Simulation summary

With MACE-MPA-0+D3(BJ) (machine-learned potential), we obtain for wurtzite CdSe (P63mc) (-2.4% uniaxial strain along [1-100]) a strain energy Es of 1.618 meV atom⁻¹ and a σ (uniaxial, tension positive) of -0.722 GPa.
Calculations on PbSiO3 (R-3, #148) with strained cells' levels (r2SCAN, without spin-orbit coupling) yield a DP constant for holes of 1.3 eV.
Calculations on FeRu4ZnGa2 (P4/mmm) with r2SCAN yield a Fe 3d projected DOS at the Fermi level (states/eV per Fe atom) of 0.30, a Ru 4d projected DOS at the Fermi level (states/eV per Ru atom) of 1.52, a Zn 3d projected DOS at the Fermi level (states/eV per Zn atom) of 0.068, a Ga 4s projected DOS at the Fermi level (states/eV per Ga atom) of 0.035 and a Ga 4p projected DOS at the Fermi level (states/eV per Ga atom) of 0.13.
Calculations on Pt2Te3(0001) (R-3m) on a Cu(110) (Fm-3m) substrate, coincidence cell 2 with r2SCAN+rVV10 yield a work of separation per unit area of 1.44 J m⁻², a closest atomic contact across the interface of 2.58 Å and a contact potential difference of 0.176 eV.
With HSE06, we obtain for the (001) surface of Sm2Ta2O7Cl2 (C2/m) (ending in O over SmO2, from the bulk band edges) (remark: 4f levels left out) a conduction band minimum below the vacuum level of 3.0 eV.
With r2SCAN, we obtain for AgIn3 (Pm-3m, #221) a density of electronic states at εF of 0.35 per eV per atom.
Calculations on C4H6FKN2O6S (P-1) with r2SCAN and r2SCAN+rVV10 yield a frequency of the highest polar LO mode of 3639 cm-1.
With PBEsol+D3, we obtain for a 2D sheet of InGaTe2 (P3m1, #156) (thickness of 2 layers) a theoretical energy gap of 0.9 eV.
With r2SCAN+rVV10, we obtain for Ru2C (Pnnm, #58) (lattice fixed to that of Co2C) a theoretical energy gap of 0.0 eV.
With r2SCAN, we obtain for Hf3VP4 (P3m1, #156) a shear modulus G of 92.1 GPa, a tensile modulus of 225 GPa, a Poisson's coefficient ν of 0.22, a ρ_calc of 8.56 g/cc, a bulk modulus of 134 GPa and a universal anisotropy index A^U of 0.45.
With MACE-MPA-0 (machine-learned potential), we obtain for V2MoCr (Fm-3m, #225) a volume per atom of 13 Å³/atom.
Calculations on Ag2AlGeS4 (I-4) with r2SCAN yield a formation energy relative to the convex hull of 114 meV atom⁻¹, a cohesive energy Ec of 3.62 eV/atom and a ρ_calc of 4.11 g/cc.
With HSE06+SOC, we obtain for CdAlBiTe (R3m, #160) an effective mass of holes mh along the highest-mass direction of 0.75 m0, a DOS effective mass m*_DOS (holes) of 0.13 m0 and an effective density of states in the valence band at 300 K of 1.2e+18 cm⁻³.
Calculations on CaTa3Ru4 (Im-3m, #229) with r2SCAN yield a volume per atom of 16 Å³/atom.
Calculations on CsFeGaF6 (C2, #5) with r2SCAN+U yield a formation energy relative to the convex hull of 44 meV atom⁻¹ and a ρ_calc of 3.81 g/cc.
Calculations on the (10-10) surface of Sc6FeAs2 (P-62m) (ending in Sc over As) with r2SCAN yield a γ_surf of 1.0 J m⁻².